{"compound": "defect chalcopyrite HgAl2Se4", "space_group": "I-4", "system": "Se on the Hg site (SeHg)", "method": "DD-RSH-CAM", "(+/2+) defect level above the top of the valence band [eV]": 0.42, "(+/2+) defect level below the bottom of the conduction band [eV]": 2.48, "(0/+) defect level above the top of the valence band [eV]": 0.95, "(0/+) defect level below the bottom of the conduction band [eV]": 1.95, "(2-/0) defect level above the top of the valence band [eV]": 2.18, "(2-/0) defect level below the bottom of the conduction band [eV]": 0.72}
{"compound": "BaInGaF6", "space_group": "P3m1", "system": "substitutional O impurity at the F site (OF), Wyckoff position 3d (0.83, 0.17, 0.47)", "method": "hybrid DFT (HSE06)", "(-/+) defect level above the top of the valence band [eV]": 1.62, "(-/+) defect level below the bottom of the conduction band [eV]": 3.19}
{"compound": "AgIn5S8", "space_group": "F-43m", "system": "Mg on In's site, site 4c at 0.25 0.25 0.25", "method": "r2SCAN with HSE06 band edges", "remark": "further charges may be stable", "(-/+) defect level above the top of the valence band [eV]": 0.18, "(-/+) defect level below the bottom of the conduction band [eV]": 0.76}
{"compound": "Mg2Cd2TeSe3", "space_group": "C2", "system": "substitutional F impurity at the Te site (FTe)", "method": "r2SCAN+rVV10 with HSE06 band edges", "remark": "further charges may be stable", "(-/+) defect level above the top of the valence band [eV]": 1.77, "(-/+) defect level below the bottom of the conduction band [eV]": 0.61}
{"compound": "MgZnSeS", "space_group": "R3m", "system": "F on Se's site", "method": "r2SCAN with HSE06 band edges", "(-/+) defect level above the top of the valence band [eV]": 2.32, "(-/+) defect level below the bottom of the conduction band [eV]": 0.70}
{"compound": "MgHgSi2P4", "space_group": "I-4", "system": "substitutional Co impurity at the Mg site (CoMg)", "method": "hybrid DFT (HSE06)", "(-/0) defect level above the top of the valence band [eV]": 1.72, "(-/0) defect level below the bottom of the conduction band [eV]": 0.48}
{"compound": "hexagonal lanthanum sesquioxide", "space_group": "P-3m1", "system": "Al–Zr complex (AlLa–ZrLa)", "method": "hybrid DFT (HSE06)", "remark": "the host may rearrange around Al_La–Zr_La(+2)", "(+/2+) defect level above the top of the valence band [eV]": 0.55, "(+/2+) defect level below the bottom of the conduction band [eV]": 4.75}
{"compound": "La4Si2O7S3", "space_group": "I41/amd", "system": "O vacancy (VO), Wyckoff site 16h, x = 0, y = 0.03, z = 0.17", "method": "r2SCAN with HSE06 band edges", "remark": "further charges may be stable", "(0/2+) defect level above the top of the valence band [eV]": 1.91, "(0/2+) defect level below the bottom of the conduction band [eV]": 1.84}
{"compound": "MgCd7Te8", "space_group": "F-43m", "system": "Cd on the Te site (CdTe), crystallographic site 16e, x/a = 0.62, y/b = 0.62, z/c = 0.62", "method": "r2SCAN+rVV10 with HSE06 band edges", "(+/2+) defect level above the top of the valence band [eV]": 0.95, "(+/2+) defect level below the bottom of the conduction band [eV]": 0.81, "(0/+) defect level above the top of the valence band [eV]": 0.98, "(0/+) defect level below the bottom of the conduction band [eV]": 0.78, "(-/0) defect level above the top of the valence band [eV]": 1.60, "(-/0) defect level below the bottom of the conduction band [eV]": 0.16}
{"compound": "BaMgTe2O7", "space_group": "Ama2", "system": "N on O's site, site 4b at 0.25 0.49 0.96", "method": "DD-RSH-CAM", "(2+/3+) defect level above the top of the valence band [eV]": 1.92, "(2+/3+) defect level below the bottom of the conduction band [eV]": 3.38, "(+/2+) defect level above the top of the valence band [eV]": 2.04, "(+/2+) defect level below the bottom of the conduction band [eV]": 3.26, "(0/+) defect level above the top of the valence band [eV]": 2.43, "(0/+) defect level below the bottom of the conduction band [eV]": 2.87}
{"compound": "Bi3GaS6", "space_group": "Cmc21", "system": "substitutional Mg impurity at the Ga site (MgGa)", "method": "hybrid DFT (HSE06)", "(-/+) defect level above the top of the valence band [eV]": 0.99, "(-/+) defect level below the bottom of the conduction band [eV]": 1.15}
{"compound": "diamond cubic elemental silicon", "system": "C–Te complex (CSi–TeSi)", "method": "hybrid DFT (HSE06)", "(0/+) defect level above the top of the valence band [eV]": 0.52, "(0/+) defect level below the bottom of the conduction band [eV]": 0.62}
{"compound": "CaGe4O9", "space_group": "C2", "system": "substitutional Li impurity at the Ca site (LiCa)", "method": "hybrid DFT (HSE06)", "(-/0) defect level above the top of the valence band [eV]": 1.03, "(-/0) defect level below the bottom of the conduction band [eV]": 4.14}
{"compound": "GaAl3O6", "space_group": "R-3", "system": "Al vacancy (VAl), Wyckoff site 6c, atomic coordinates 0, 0, 0.43", "method": "r2SCAN with HSE06 band edges", "(3-/2-) defect level above the top of the valence band [eV]": 3.25, "(3-/2-) defect level below the bottom of the conduction band [eV]": 3.63}
{"compound": "β-silver aluminium oxide", "system": "substitutional Si impurity at the Al site (SiAl)", "method": "r2SCAN with HSE06 band edges", "remark": "further charges may be stable", "(0/+) defect level above the top of the valence band [eV]": 2.32, "(0/+) defect level below the bottom of the conduction band [eV]": 0.07}
{"compound": "Ga4GeSb2Te", "space_group": "I-42m", "system": "substitutional N impurity at the Te site (NTe)", "method": "hybrid DFT (HSE06)", "(-/0) defect level above the top of the valence band [eV]": 0.01, "(-/0) defect level below the bottom of the conduction band [eV]": 0.90}